When a neutral Cd vacancy (VCd) (site 4 of 4) in rhombohedral Cd4ZnSSe4 (R3m) (supercell size: 30 atoms, reference: pure elements) is calculated with DFT-PBEsol, the formation energy is 3.76 eV.

When a neutral F vacancy (next to 1 Cr) in Ag2CrGaF8 (Cmmm) (24-atom cell, from the pure elements) is calculated with r2SCAN+rVV10, the formation energy is 4.69 eV.

When a neutral Y vacancy (VY) in orthorhombic BaY2O4 (Cmcm) (supercell size: 28 atoms, reference: pure elements) is calculated with r2SCAN+D3(BJ), the formation energy is 13.24 eV.

We ran DFT-r2SCAN on a neutral Pd vacancy (VPd) (next to 1 Au, 8 Pd and 3 Sn) in orthorhombic Pd8AuSn2 (Immm) (supercell size: 33 atoms, reference: pure elements) and found that its formation energy is 1.02 eV.